DFT results

crystal & symmetry & case & theory & remark & result & measured \\
\hline
TiPbS₂Se₂ & P3m1 & - & PBEsol+DMFT & - & electronic heat capacity coefficient γ 2.418 mJ/(mol K²) & - \\
Tc₂Sr₂Ge₂N & C2/m & - & r2SCAN & - & energy above hull 0.0 meV/atom; cohesive energy 4.71 eV/atom; states at Fermi level 0.44 per eV per atom; unenhanced Sommerfeld coefficient 7.21 mJ/(mol K²); density 6.20 g/cm³ & - \\
Zr2Ta & C2/m & - & r2SCAN & - & energy above hull 106 meV/atom; cohesive energy 6.34 eV/atom; states at Fermi level 0.88 per eV per atom; unenhanced Sommerfeld coefficient 6.24 mJ/(mol K²); density 9.32 g/cm³; formation energy with spin-orbit coupling 0.103 eV/atom & - \\
Ba2CaWO6 & I4/m & - & PBEsol & - & mean linear thermal expansion coefficient at 300 K 10.46 10⁻⁶/K; thermal expansion coefficient across the c axis at 300 K 16.86 10⁻⁶/K; thermal expansion coefficient along the c axis at 300 K -2.322 10⁻⁶/K; mean Grüneisen parameter at 300 K 1.661; heat capacity at constant pressure at 300 K 207.7 J/(mol K); entropy at 298.15 K 255.7 J/(mol K) & - \\
MnYSi₂ & P2₁/m & - & r2SCAN & - & energy above hull 7 meV/atom; cohesive energy 4.81 eV/atom; states at Fermi level 0.40 per eV per atom; unenhanced Sommerfeld coefficient 3.80 mJ/(mol K²); density 4.77 g/cm³ & - \\
CuNi₂Ti & Pmmn & - & r2SCAN & - & vibrational entropy (50 K) 5.6 J/(mol K); vibrational entropy (100 K) 28.8 J/(mol K); vibrational entropy (200 K) 77.6 J/(mol K); vibrational entropy (298 K) 112.8 J/(mol K); vibrational entropy (600 K) 179.6 J/(mol K); vibrational entropy (1000 K) 230.0 J/(mol K) & - \\
Ga₃Co₂Y & Cmcm & - & r2SCAN & - & energy above hull 53 meV/atom; cohesive energy 4.09 eV/atom; states at Fermi level 0.52 per eV per atom; unenhanced Sommerfeld coefficient 7.38 mJ/(mol K²); density 7.37 g/cm³ & - \\
RbBaAg2Te4 & I4mm & - & r2SCAN+rVV10 & - & energy above hull 0.0 meV/atom; cohesive energy 3.29 eV/atom; states at Fermi level 0.25 per eV per atom; unenhanced Sommerfeld coefficient 4.64 mJ/(mol K²); density 6.21 g/cm³; formation energy with spin-orbit coupling -0.863 eV/atom & - \\
IrRhHf₂ & Cmcm & - & r2SCAN & - & energy above hull 0.0 meV/atom; cohesive energy 7.35 eV/atom; states at Fermi level 0.33 per eV per atom; unenhanced Sommerfeld coefficient 3.08 mJ/(mol K²); density 15.23 g/cm³; formation energy with spin-orbit coupling -1.029 eV/atom & - \\
Co₅Rh & P4/mmm & in the RhCu₅ lattice & PBEsol+DMFT & - & electronic heat capacity coefficient γ 116.88 mJ/(mol K²) & - \\
InAuNiPd & Pmmm & - & PBEsol+DMFT & doubtful: the k-mesh, or the interpolation on it, may be too coarse & electronic heat capacity coefficient γ 3.184 mJ/(mol K²) & - \\
amorphous Ti₀.₆₆Hf₀.₁₉Y₀.₁₅Ox & - & - & r2SCAN+rVV10 & a learned potential made the glass & vibrational entropy at 300 K 2.19 k_B per atom; zero-point energy 71.9 meV/atom & - \\
NbO₂ & Cmcm & - & PBEsol+DMFT & - & electronic heat capacity coefficient γ 5.874 mJ/(mol K²) & - \\
Mn₂Sc₂Ge₂C & I4/mmm & - & r2SCAN & - & energy above hull 0.0 meV/atom; cohesive energy 4.88 eV/atom; states at Fermi level 0.44 per eV per atom; unenhanced Sommerfeld coefficient 7.28 mJ/(mol K²); density 5.40 g/cm³ & - \\
Ta₄Ti & R3̄m & - & r2SCAN & - & energy above hull 53 meV/atom; cohesive energy 7.26 eV/atom; states at Fermi level 1.44 per eV per atom; unenhanced Sommerfeld coefficient 17.05 mJ/(mol K²); density 14.36 g/cm³; formation energy with spin-orbit coupling 0.041 eV/atom & - \\
InPt₃Ba₃ & C2/m & - & r2SCAN & - & energy above hull 42 meV/atom; cohesive energy 4.47 eV/atom; states at Fermi level 0.46 per eV per atom; unenhanced Sommerfeld coefficient 7.49 mJ/(mol K²); density 9.12 g/cm³; formation energy with spin-orbit coupling -0.776 eV/atom & - \\
ZnBeS2 & R3m & - & r2SCAN & - & vibrational entropy (50 K) 6.0 J/(mol K); vibrational entropy (100 K) 22.4 J/(mol K); vibrational entropy (200 K) 58.4 J/(mol K); vibrational entropy (298 K) 88.8 J/(mol K); vibrational entropy (600 K) 151.6 J/(mol K); vibrational entropy (1000 K) 200.8 J/(mol K) & - \\
Sn₄CuPd₂ & R3̄m & - & r2SCAN & - & energy above hull 26 meV/atom; cohesive energy 3.85 eV/atom; states at Fermi level 0.38 per eV per atom; unenhanced Sommerfeld coefficient 6.30 mJ/(mol K²); density 8.58 g/cm³; formation energy with spin-orbit coupling -0.259 eV/atom & - \\
C54-TiSi₂ & - & - & r2SCAN, harmonic & - & vibrational entropy at 298 K by r2SCAN 61.2 J/(mol K); highest phonon at Γ without the LO shift by r2SCAN 442 cm⁻¹; most imaginary phonon (negative, or 0 if there is none) by r2SCAN 0 cm⁻¹; lowest optical phonon at Γ (negative if imaginary) by r2SCAN 197 cm⁻¹; mean phonon frequency by r2SCAN 281 cm⁻¹; zero-point energy by r2SCAN 52.2 meV per atom & standard entropy = 61.1 J/(mol K) (298.15 K) \\
Na2Pr4O2Cl9 & P21/m & - & r2SCAN & - & vibrational entropy (50 K) 75 J/(mol K); vibrational entropy (100 K) 216 J/(mol K); vibrational entropy (200 K) 440 J/(mol K); vibrational entropy (298 K) 593 J/(mol K); vibrational entropy (600 K) 879 J/(mol K); vibrational entropy (1000 K) 1093 J/(mol K) & - \\
NiPt & Pmmn & +1% [001] uniaxial strain & PBEsol+DMFT & - & electronic heat capacity coefficient γ 17.630 mJ/(mol K²) & unstrained Pt0.5Ni0.5 (alloy, disordered fcc, Fm-3m): Sommerfeld coefficient = 12.81 mJ/(mol K²) (polycrystal, disordered, low-temperature specific heat) \\
MoTaS₃Te & P3m1 & +1% equibiaxial strain in (0001) & PBEsol+DMFT & - & electronic heat capacity coefficient γ 14.064 mJ/(mol K²) & - \\
V₄C₃ & Cmmm & - & PBEsol+DMFT at 600 K with a fixed double counting & - & magnetic ions' share of the states at the poorer edge of the gap by DMFT, taken as 0 if there is no gap or a wide band sets it 0.00 %; electronic heat capacity coefficient by DMFT 13.65 mJ/(mol K²) & - \\
Mn₃SiN & Cmcm & - & r2SCAN & - & energy above hull 91 meV/atom; cohesive energy 4.27 eV/atom; states at Fermi level 0.47 per eV per atom; unenhanced Sommerfeld coefficient 5.55 mJ/(mol K²); density 6.05 g/cm³ & - \\
Sc₈P₃Se₄S & R3̄m & - & r2SCAN & - & energy above hull 11 meV/atom; cohesive energy 5.35 eV/atom; states at Fermi level 0.39 per eV per atom; unenhanced Sommerfeld coefficient 14.7 mJ/(mol K²); density 4.27 g/cm³ & - \\
Zn₅RhSc₆ & Cmmm & - & r2SCAN & - & energy above hull 0.0 meV/atom; cohesive energy 3.60 eV/atom; states at Fermi level 0.57 per eV per atom; unenhanced Sommerfeld coefficient 16.2 mJ/(mol K²); density 5.35 g/cm³ & - \\
Al₃Rh & Cmcm & - & PBEsol+DMFT & - & electronic heat capacity coefficient γ 1.688 mJ/(mol K²) & - \\
Pr4NS3Cl3 & P63mc & - & r2SCAN & - & isochoric heat capacity (50 K) 85 J/(mol K); isochoric heat capacity (100 K) 167 J/(mol K); isochoric heat capacity (200 K) 231 J/(mol K); isochoric heat capacity (298 K) 252 J/(mol K); isochoric heat capacity (600 K) 268 J/(mol K); isochoric heat capacity (1000 K) 272 J/(mol K) & - \\
Ni2Se3S & Cm & - & PBEsol+DMFT & - & electronic heat capacity coefficient γ 6.954 mJ/(mol K²) & - \\
VSn₃O₅ & P2₁/c & - & PET-OMat, harmonic, at constant volume, on a structure that the potential relaxed and DFT didn't & - & harmonic heat capacity at 298 K by a learned potential 180.0 J/(mol K) & - \\
GaMg₂AgTe₄ & I4̄2m & - & a learned potential, quasi-harmonic to first order, at constant pressure, without any electrons' part, on a structure that the potential relaxed and DFT didn't & - & heat capacity at constant pressure at 300 K by a learned potential 190.4 J/(mol K) & - \\
Ni₁₉Ge₁₂ & C2 & - & r2SCAN, harmonic, at constant volume & - & harmonic heat capacity at 298 K by r2SCAN 719 J/(mol K) & - \\